DFT results

Co2Hf3Ru (space group P4/mmm, #123)
functional: DFT (r2SCAN)
unscreened plasma energy of the conduction electrons: 3.99 eV
smallest principal Drude plasma energy ħω_p: 3.42 eV
lowest-energy plasmon: 16.67 eV
solar absorptivity of the opaque material: 50 %
visible light transmittance of a 10 nm film: 26 %
energy width ΔE of the hyperbolic window: 0.00 eV